Calculated properties

orthorhombic Ba3Au4Sb4 (barium gold antimonide) (Immm)
functional: r2SCAN+rVV10
calculated energy gap including spin-orbit interaction: 0.00 eV

orthorhombic Ba7In3O2 (barium indium oxide) (Cmmm)
functional: r²SCAN
B0: 33 GPa

rhombohedral Ca3V2O8 (calcium orthovanadate) (R-3m)
functional: r²SCAN
mean Ca Bader volume: 12.1 Å³
mean V Bader volume: 7.1 Å³
mean O Bader volume: 14.4 Å³

orthorhombic V2FePt3 intermetallic (Cmmm)
functional: r²SCAN
volume per atom: 14.2 Å^3/atom

A-type europium(III) oxide (P-3m1), for T = 600 K
functional: r²SCAN
frequency ω at which the normalized cumulative κL reaches 50%: 64 1/cm
frequency ω at which the normalized cumulative κL reaches 90%: 267 1/cm

monoclinic Y6GeAs2Se3 (C2/m)
functional: r²SCAN
average interband contribution to Im(ε) in the 800–2500 nm range: 1.2

monoclinic Ti2Mo2C3 (titanium molybdenum carbide) (C2/m)
functional: HSE06
volume per atom: 11.1 Å^3/atom

BaS (P63/mmc)
functional: LDA
elastic stiffness coefficient c33: 110.4 GPa
elastic stiffness coefficient c44: 30.91 GPa
Poisson's ratio (Voigt–Reuss–Hill average): 0.285
isotropic aggregate VP: 4.240 km/s
transverse wave speed cT in a polycrystalline solid: 2.327 km/s
Debye temperature ΘD from the average sound velocity: 246.8 K

monoclinic EuYAl6(BO3)8 (C2)
functional: r2SCAN shifted to the HSE06 gap
n(0): 1.71
ε∞: 2.93
n(589 nm): 1.75
birefringence Δn at long wavelengths: 0.100
589 nm birefringence: 0.129
Abbe no.: 15

CaCu3Mn2Ti2O12 (Im-3), configurationally random alloy
functional: r2SCAN+U
site-averaged size of the atomic-sphere spin moment on copper: 0.64 μB
site-averaged size of the atomic-sphere spin moment on manganese: 2.57 μB
site-averaged size of the atomic-sphere spin moment on oxygen: 0.07 μB

RbCaBiCl6 (P-31c)
functional: r2SCAN+rVV10
n-type DOS effective mass: 4.4 mₑ
conduction band effective density of states Nc at 300 K: 2.3e+20 cm^-3
energy offset of the second conduction band from the first: 0.00 eV
effective mass (holes): 18 mₑ
density-of-states mass md* for holes: 19 mₑ
effective density of states for holes at T = 300 K: 2.1e+21 cm^-3

Ce2NiPdGe4 (Amm2)
functional: r²SCAN
convex hull distance ΔE_hull: 10 meV atom⁻¹
cohesive energy of the solid: 4.82 eV atom⁻¹
density ρ: 7.79 g/cm³

Ti4NbSiSb2 (I4/mcm)
functional: r²SCAN
Vzz at the Ti nucleus: 0.88 ×10²¹ V/m²
EFG asymmetry (Ti): 0.58
magnitude of the Ti quadrupole coupling constant: 5.28 MHz
highest-frequency Ti NQR line: 1.09 MHz
Vzz at the Si nucleus: 3.91 ×10²¹ V/m²
EFG asymmetry (Si): 0.00

trigonal In6As5N (P31m), +1% biaxial (10-10) strain at constant perpendicular cell length
functional: PBEsol
lowest zone-centre optic mode frequency (negative when imaginary): 43.61 1/cm

tetragonal YSc3In4 intermetallic (I4/mmm)
functional: r²SCAN
remark: without LO-TO splitting
highest Γ-point phonon frequency: 236 1/cm

CaYMn2O6 (Pmc21)
functional: r2SCAN+U
mean Ca Bader volume: 11.2 Å³
mean Y Bader volume: 11.9 Å³
mean Mn Bader volume: 7.0 Å³
mean O Bader volume: 11.9 Å³

rhombohedral MnTiO3 (manganese titanate) (R3c)
functional: Boltzmann equation in r2SCAN+U
coherence fraction κC/κL at 300 K (r2SCAN+U, BTE): 7.31 %
mean fractional linewidth ⟨Γ/ω⟩ at T = 300 K from the r2SCAN+U phonon Boltzmann equation: 2.30 %

Sb2AsS2 (C2/m), F on S's site, site 4i at 0.4 0 0.07
functional: r2SCAN+rVV10 with HSE06 band edges
remark: further charges may be stable
(+/0) level relative to the valence band maximum: 0.64 eV
(+/0) level's depth below the conduction band minimum: 0.00 eV

trigonal FeAl2TiN4 (iron aluminum titanium nitride) (P3m1)
functional: r²SCAN
remark: the magnetic order is undecided
largest atom-resolved magnetic moment: 3.20 μB
μ0M: 0.00 T
Fermi-level spin polarization magnitude: 0.00 %

orthorhombic Na3CaEu2BiSb2 (Amm2)
functional: r2SCAN+rVV10
abs(m_spin) on Eu (SOC): 6.93 μB

tetragonal ordered Hf1.5Zr0.5Sn (P-4m2), (001)-plane biaxial strain: -0.5%
functional: PBEsol
lowest zone-centre optic mode frequency (negative when imaginary): 62.34 1/cm

Cu5Si (Cmmm)
functional: r²SCAN
mean onsite force constant of the copper atoms: 113 N/m
mean onsite force constant of the silicon atoms: 107 N/m

hexagonal ScHSe (P-6m2)
functional: r²SCAN
shear elastic modulus: 76.0 GPa
modulus of elasticity: 181 GPa
negative ratio of transverse to axial strain: 0.19
density ρ: 4.98 g/cm³
bulk modulus under hydrostatic loading: 98.6 GPa
elastic anisotropy index Aᵁ: 0.03

tetragonal Mg2Hf2Sc intermetallic (I4/mmm)
functional: PET-OMat-S (machine-learned potential)
B0: 65 GPa